Simulation summary

crystal  symmetry  method  remark  result
Heusler TiFe$_{2}$Al  -  DFT (PBEsol)  -  cell volume 191.0 Å³; number of formula units Z 4
CsVWO$_{6}$  P4$_{1}$, no. 76  r2SCAN meta-GGA  -  volume of the unit cell 532.8 Å³; number of atoms in the cell 36; volume per atom 14.80 Å³
CaLi  Pm-3m  DFT (PBE)  -  conventional cell volume 62.69 Å³; number of atoms in the cell 2; volume per atom 31.34 Å³
Au$_{5}$Zn  P2/m, no. 10  HSE06 hybrid DFT  -  unit-cell volume 102.4 Å³; number of atoms in the cell 6; volume per atom 17.07 Å³
cubic titanium trialuminide  -  DFT-LDA  -  unit cell volume (4 atoms) 59.91 Å³
Al$_{2}$PSb  R3m, no. 160  r2SCAN meta-GGA  -  cell volume (hexagonal axes) 297.0 Å³; number of atoms in the cell 12
BiI3-type vanadium(III) bromide  -  rev-vdW-DF2  -  unit cell volume (hexagonal axes, Z = 6) 633.5 Å³
MgAlCH  P6$_{3}$mc, no. 186  r2SCAN meta-GGA  -  volume of the unit cell (8 atoms) 88.96 Å³; volume per atom 11.12 Å³
tin monosulfide  P4$_{2}$/mmc, no. 131  DFT-LDA  -  volume of the conventional unit cell 99.66 Å³; number of atoms in the cell 4
BaPb$_{2}$Sn$_{3}$O$_{9}$  P4/mmm, no. 123  DFT (PBEsol)  -  cell volume V (15 atoms) 205.5 Å³
Cs$_{2}$PbTe$_{3}$  C2/m, no. 12  r²SCAN+rVV10  -  volume of the conventional unit cell (24 atoms) 1096 Å³
CoTiNi$_{2}$N  P4/mmm, no. 123  r2SCAN meta-GGA  doubtful  unit-cell volume 54.05 Å³; number of formula units Z 1
Sr$_{3}$FeSbO$_{7}$  I4mm, no. 107  r²SCAN+U  -  volume of the conventional unit cell (Z = 2) 328.8 Å³
NbMo  Imma  HSE06 hybrid DFT  -  volume of the conventional unit cell (Z = 4) 132.0 Å³
B1 lead selenide  -  revTPSS  -  cell volume 232.0 Å³; number of formula units Z 4
V$_{5}$Cu  Cmmm, no. 65  vdW-DF-cx  -  volume of the unit cell 154.4 Å³; number of atoms in the cell 12
CsNaMgO$_{2}$  C2/c, no. 15  DFT (PBEsol)  -  unit cell volume (20 atoms) 333.5 Å³
TiPdGe  P-6m2  SevenNet-l3i5 (machine-learned potential)  -  unit cell volume 47.76 Å³; number of formula units Z 1
Cs$_{3}$MgBrCl$_{4}$  I4/mcm, no. 140  r²SCAN+rVV10  -  cell volume (Z = 4) 1258 Å³
YNi$_{4}$In  F$\bar{4}$3m, no. 216  r²SCAN+rVV10  -  volume of the conventional unit cell (24 atoms) 337.4 Å³
CsLiTa2O6  Amm2  DFT (PBE)  -  cell volume 273.6 Å³; number of formula units Z 2
Pb$_{3}$ZnSeTe$_{3}$  Cm, no. 8  r2SCAN meta-GGA  -  cell volume (16 atoms) 533.0 Å³
InAlSb$_{2}$  P$\bar{4}$m2, no. 115  DFT (PBEsol)  -  cell volume V (4 atoms) 126.6 Å³
Li$_{2}$BeCl$_{4}$  Ama2, no. 40  DFT (PBE)  -  unit cell volume (Z = 4) 604.0 Å³
TaNbP$_{4}$  Cm, no. 8  PET-OMat-S (machine-learned potential)  -  conventional cell volume 194.5 Å³; number of atoms in the cell 12
Sn$_{3}$Mg$_{2}$Se$_{2}$Te$_{3}$  Immm, no. 71  HSE06 hybrid DFT  -  volume of the unit cell 557.5 Å³; number of atoms in the cell 20; volume per atom 27.88 Å³
AlSbO3  R-3  r²SCAN+rVV10  -  unit cell volume (hexagonal axes, 30 atoms) 416.7 Å³
K$_{8}$SnSb$_{4}$  Fd$\bar{3}$m, no. 227  r²SCAN+rVV10  -  volume of the conventional unit cell 4270 Å³; number of formula units Z 8
D022-MgAl$_{3}$  I4/mmm, no. 139  HSEsol  -  unit cell volume (8 atoms) 139.0 Å³
Ta$_{3}$NbMo$_{2}$  P4/mmm, no. 123  MACE-MPA-0 (machine-learned potential)  -  cell volume V 104.2 Å³; number of formula units Z 1; volume per atom 17.37 Å³
Mo2TeSe3  C2/m  r²SCAN+rVV10  -  unit cell volume 528.3 Å³; number of formula units Z 4
Ti$_{3}$AgTe$_{6}$  R$\bar{3}$, no. 148  DFT (PBEsol)  -  unit-cell volume (hexagonal axes, Z = 3) 756.8 Å³